{"formula": "two-layer NbOI2", "xc": "r2SCAN+rVV10", "remark": "this method failed a lab check: normal stiffness", "normal stiffness [GPa/nm]": 39.1}
{"formula": "two-layer HgCdAsBr", "xc": "r2SCAN+rVV10", "remark": "this method failed a lab check: normal stiffness", "normal stiffness [GPa/nm]": 33.2}
{"formula": "bilayer TaOI2", "xc": "r2SCAN+rVV10", "remark": "this method failed a lab check: normal stiffness", "normal stiffness [GPa/nm]": 39.5}
{"formula": "two-layer Ni2SbSe2", "xc": "r2SCAN+rVV10", "normal stiffness [GPa/nm]": 83.1, "shear stiffness [GPa/nm]": 28.4, "gap between the layers' outermost nuclei [Å]": 2.658}
{"formula": "bilayer In2Te5 (group 15)", "xc": "r2SCAN+rVV10", "normal stiffness [GPa/nm]": 39.2, "shear stiffness [GPa/nm]": 11.1, "gap between the layers' outermost nuclei [Å]": 2.65}